Cu3Mn3O8 (P4332); HSE; largest unsigned sphere-projected magnetic moment among manganese sites 2.87 μ_B; largest unsigned sphere-projected magnetic moment among copper sites 0.72 μ_B; largest unsigned sphere-projected magnetic moment among oxygen sites 0.13 μ_B